With r²SCAN, we obtain for Al5Ir4Fe in P4/mmm an interband ε_2 at 0.5 eV of 21, an interband ε_2 at 0.75 eV of 15, an interband ε_2 at 1 eV of 17, an interband ε_2 at 1.25 eV of 18, an interband ε_2 at 1.5 eV of 19 and an interband ε_2 at 2 eV of 14.
Calculations on InTi4Zr in Cmmm with r²SCAN yield an interband ε_2 at 3 eV of 14 and an interband ε_2 at 5 eV of 6.8.
With r²SCAN, we obtain for Ca2PdZn4Ge3 in P-4m2 an interband ε_2 at 0.5 eV of 33, an interband ε_2 at 0.75 eV of 22, an interband ε_2 at 1 eV of 23, an interband ε_2 at 1.25 eV of 16, an interband ε_2 at 1.5 eV of 13 and an interband ε_2 at 2 eV of 19.
Calculations on Au2Pd3Ge in Cmmm with r²SCAN yield an interband ε_2 at 3 eV of 9.5 and an interband ε_2 at 5 eV of 6.8.
With r²SCAN, we obtain for PtRh4Y5 in P4/mmm an interband ε_2 at 0.5 eV of 80, an interband ε_2 at 0.75 eV of 43, an interband ε_2 at 1 eV of 27, an interband ε_2 at 1.25 eV of 19, an interband ε_2 at 1.5 eV of 14 and an interband ε_2 at 2 eV of 9.1.
Calculations on ordered Hf0.5Zr0.5RhCuIn in P-4m2 with r²SCAN yield an interband ε_2 at 3 eV of 14 and an interband ε_2 at 5 eV of 10.
With r²SCAN, we obtain for Ni2Ge (dinickel germanide) in P-1 an interband ε_2 at 0.5 eV of 56, an interband ε_2 at 0.75 eV of 51, an interband ε_2 at 1 eV of 40, an interband ε_2 at 1.25 eV of 33, an interband ε_2 at 1.5 eV of 26 and an interband ε_2 at 2 eV of 16.
With r²SCAN, we obtain for GaAu2Mg in P63/mmc an interband ε_2 at 0.5 eV of 37, an interband ε_2 at 0.75 eV of 22, an interband ε_2 at 1 eV of 10, an interband ε_2 at 1.25 eV of 19, an interband ε_2 at 1.5 eV of 22 and an interband ε_2 at 2 eV of 21.
Calculations on Sr2Au6Ga3 in R-3c with r²SCAN yield an interband ε_2 at 3 eV of 9.3 and an interband ε_2 at 5 eV of 5.1.
With r²SCAN, we obtain for GaAu4Ba in C2/m an interband ε_2 at 3 eV of 6.1 and an interband ε_2 at 5 eV of 5.5.
Calculations on Sr5Ge2Si in I4/mcm with r²SCAN yield an interband ε_2 at 3 eV of 11 and an interband ε_2 at 5 eV of 5.5.
With r²SCAN, we obtain for Ca5AgIn4 in P4/mmm an interband ε_2 at 0.5 eV of 42, an interband ε_2 at 0.75 eV of 24, an interband ε_2 at 1 eV of 15, an interband ε_2 at 1.25 eV of 14, an interband ε_2 at 1.5 eV of 15 and an interband ε_2 at 2 eV of 8.6.
With r²SCAN, we obtain for Ca3Au8Sb in R3m an interband ε_2 at 0.5 eV of 78, an interband ε_2 at 0.75 eV of 67, an interband ε_2 at 1 eV of 60, an interband ε_2 at 1.25 eV of 35, an interband ε_2 at 1.5 eV of 28 and an interband ε_2 at 2 eV of 16.
Calculations on Rb2BaBi2O7 in I4/mmm with r²SCAN yield an interband ε_2 at 0.5 eV of 3.1, an interband ε_2 at 0.75 eV of 4.0, an interband ε_2 at 1 eV of 3.0, an interband ε_2 at 1.25 eV of 2.0, an interband ε_2 at 1.5 eV of 1.4 and an interband ε_2 at 2 eV of 1.2.
Calculations on Zn3Co2Zr3 in P-62m with r²SCAN yield an interband ε_2 at 3 eV of 15 and an interband ε_2 at 5 eV of 7.0.
With r²SCAN, we obtain for Mo3B2 in P4/mbm an interband ε_2 at 3 eV of 18 and an interband ε_2 at 5 eV of 14.
Calculations on CuPdScY in F-43m with r²SCAN yield an interband ε_2 at 3 eV of 3.9 and an interband ε_2 at 5 eV of 7.3.
Calculations on ordered Ba0.5Ca0.5AuGa in P-3m1 with r²SCAN yield an interband ε_2 at 0.5 eV of 23, an interband ε_2 at 0.75 eV of 16, an interband ε_2 at 1 eV of 15, an interband ε_2 at 1.25 eV of 18, an interband ε_2 at 1.5 eV of 26 and an interband ε_2 at 2 eV of 18.
Calculations on AlNi2Si in P63/mmc with r²SCAN yield an interband ε_2 at 0.5 eV of 18, an interband ε_2 at 0.75 eV of 5.4, an interband ε_2 at 1 eV of 6.3, an interband ε_2 at 1.25 eV of 12, an interband ε_2 at 1.5 eV of 15 and an interband ε_2 at 2 eV of 17.
Calculations on Ta3Ni20B6 in Fm-3m with r²SCAN yield an interband ε_2 at 3 eV of 19 and an interband ε_2 at 5 eV of 9.2.
With r²SCAN, we obtain for Ga4Ir4LaCa in P4/mmm an interband ε_2 at 3 eV of 13 and an interband ε_2 at 5 eV of 7.8.
Calculations on Rh3MgSr4O12 in Im-3m with r²SCAN yield an interband ε_2 at 0.5 eV of 40, an interband ε_2 at 0.75 eV of 20, an interband ε_2 at 1 eV of 4.3, an interband ε_2 at 1.25 eV of 6.5, an interband ε_2 at 1.5 eV of 7.8 and an interband ε_2 at 2 eV of 6.2.
Calculations on MoWV in Amm2 with r²SCAN yield an interband ε_2 at 0.5 eV of 79, an interband ε_2 at 0.75 eV of 49, an interband ε_2 at 1 eV of 40, an interband ε_2 at 1.25 eV of 38, an interband ε_2 at 1.5 eV of 32 and an interband ε_2 at 2 eV of 26.
Calculations on Ti2VZn in P4/mmm with r²SCAN yield an interband ε_2 at 0.5 eV of 72, an interband ε_2 at 0.75 eV of 44, an interband ε_2 at 1 eV of 24, an interband ε_2 at 1.25 eV of 23, an interband ε_2 at 1.5 eV of 24 and an interband ε_2 at 2 eV of 18.
Calculations on Ag2Rh2Mg3 in Cmmm with r²SCAN yield an interband ε_2 at 0.5 eV of 61, an interband ε_2 at 0.75 eV of 43, an interband ε_2 at 1 eV of 35, an interband ε_2 at 1.25 eV of 25, an interband ε_2 at 1.5 eV of 18 and an interband ε_2 at 2 eV of 13.
With r²SCAN, we obtain for ZnIr2Y3 in P4/mmm an interband ε_2 at 0.5 eV of 55, an interband ε_2 at 0.75 eV of 30, an interband ε_2 at 1 eV of 22, an interband ε_2 at 1.25 eV of 32, an interband ε_2 at 1.5 eV of 24 and an interband ε_2 at 2 eV of 11.
With r2SCAN+rVV10, we obtain for BaZr4Se8 in R-3m an interband ε_2 at 0.5 eV of 2.4, an interband ε_2 at 0.75 eV of 0.45, an interband ε_2 at 1 eV of 0.11, an interband ε_2 at 1.25 eV of 0.04, an interband ε_2 at 1.5 eV of 0.11 and an interband ε_2 at 2 eV of 5.3.
With r²SCAN, we obtain for LaScGa2 in Fm-3m an interband ε_2 at 3 eV of 16 and an interband ε_2 at 5 eV of 5.2.
Calculations on Ga4Pd7Ca3 in C2/m with r²SCAN yield an interband ε_2 at 3 eV of 9.4 and an interband ε_2 at 5 eV of 4.5.
Calculations on Au3PtLa2Ge4 in P-4m2 with r²SCAN yield an interband ε_2 at 3 eV of 12 and an interband ε_2 at 5 eV of 7.9.
With r²SCAN, we obtain for Sc4Co2NiGa in R-3m an interband ε_2 at 0.5 eV of 48, an interband ε_2 at 0.75 eV of 45, an interband ε_2 at 1 eV of 28, an interband ε_2 at 1.25 eV of 21, an interband ε_2 at 1.5 eV of 17 and an interband ε_2 at 2 eV of 15.
With r²SCAN, we obtain for In4RhMg3 in I4/mmm an interband ε_2 at 3 eV of 16 and an interband ε_2 at 5 eV of 4.1.